Cu$_5$La$_4$BaO$_{12}$ [P4/m]
functional: r²SCAN+U
electrons per atom (filled shells, Ba 5p): 5.9
band centre from the valence band top (filled shells, Ba 5p): -11.74 eV
electrons per atom (filled shells, La 5d): 1.2
band centre from the valence band top (filled shells, La 5d): -3.14 eV
electrons per atom (filled shells, La 4f): 0.2
band centre from the valence band top (filled shells, La 4f): -2.02 eV

Ga$_5$ZnLa$_6$ [Immm]
functional: r²SCAN
electrons per atom (filled shells, Ga 4s): 1.2
band centre from the Fermi level (filled shells, Ga 4s): -5.80 eV
electrons per atom (filled shells, Ga 4p): 2.0
band centre from the Fermi level (filled shells, Ga 4p): -1.32 eV

Al$_3$NiNb$_{12}$ [Pmmm]
functional: r²SCAN
electrons per atom (filled shells, Nb 4d): 4.3
band centre from the Fermi level (filled shells, Nb 4d): -1.96 eV
electrons per atom (filled shells, Ni 3d): 8.7
band centre from the Fermi level (filled shells, Ni 3d): -2.31 eV
electrons per atom (filled shells, Al 3p): 2.2
band centre from the Fermi level (filled shells, Al 3p): -2.56 eV

CuCaKH$_4$ [P2$_1$/m]
functional: r²SCAN
electrons per atom (filled shells, K 3p): 6.0
band centre from the valence band top (filled shells, K 3p): -13.73 eV
electrons per atom (filled shells, Cu 3d): 9.8
band centre from the valence band top (filled shells, Cu 3d): -1.73 eV
electrons per atom (filled shells, H 1s): 1.5
band centre from the valence band top (filled shells, H 1s): -2.79 eV

ordered W$_{0.8125}$Mo$_{0.1875}$ [Amm2]
functional: r²SCAN
electrons per atom (filled shells, W 5d): 4.9
band centre from the Fermi level (filled shells, W 5d): -3.23 eV
electrons per atom (filled shells, Mo 4d): 5.2
band centre from the Fermi level (filled shells, Mo 4d): -3.14 eV

Ta2VB6 [P6/mmm]
functional: r²SCAN
electrons per atom (filled shells, Ta 5d): 3.9
band centre from the Fermi level (filled shells, Ta 5d): -5.08 eV
electrons per atom (filled shells, V 3d): 3.9
band centre from the Fermi level (filled shells, V 3d): -3.32 eV
electrons per atom (filled shells, B 2p): 2.5
band centre from the Fermi level (filled shells, B 2p): -6.65 eV

NiHfP [P6$_3$/mmc]
functional: r²SCAN
electrons per atom (filled shells, Hf 5d): 3.2
band centre from the Fermi level (filled shells, Hf 5d): -3.09 eV
electrons per atom (filled shells, Ni 3d): 8.8
band centre from the Fermi level (filled shells, Ni 3d): -2.78 eV
electrons per atom (filled shells, P 3p): 3.8
band centre from the Fermi level (filled shells, P 3p): -5.01 eV

Ba7Sr8 [P42/mnm]
functional: r²SCAN
electrons per atom (filled shells, Ba 5p): 6.0
band centre from the valence band top (filled shells, Ba 5p): -14.77 eV

platinum [I4/mmm]
functional: r²SCAN
electrons per atom (filled shells, Pt 5d): 8.9
band centre from the Fermi level (filled shells, Pt 5d): -3.33 eV

AlCu$_5$Ge [P4/mmm]
functional: r²SCAN
electrons per atom (filled shells, Cu 3d): 9.7
band centre from the Fermi level (filled shells, Cu 3d): -3.50 eV
electrons per atom (filled shells, Al 3p): 2.9
band centre from the Fermi level (filled shells, Al 3p): -3.72 eV
electrons per atom (filled shells, Ge 4s): 1.6
band centre from the Fermi level (filled shells, Ge 4s): -9.39 eV

C$_9$H$_4$OF$_4$ [P1]
functional: r²SCAN+rVV10
electrons per atom (filled shells, C 2p): 2.5
band centre from the valence band top (filled shells, C 2p): -5.14 eV
electrons per atom (filled shells, H 1s): 0.7
band centre from the valence band top (filled shells, H 1s): -5.75 eV
electrons per atom (filled shells, O 2p): 4.2
band centre from the valence band top (filled shells, O 2p): -4.30 eV

PbAg$_4$Cl$_6$ [Cm]
functional: r²SCAN+rVV10
electrons per atom (filled shells, Ag 4d): 9.9
band centre from the valence band top (filled shells, Ag 4d): -2.07 eV
electrons per atom (filled shells, Pb 6s): 2.0
band centre from the valence band top (filled shells, Pb 6s): -6.87 eV
electrons per atom (filled shells, Pb 6p): 1.2
electrons per atom (filled shells, Cl 3p): 5.5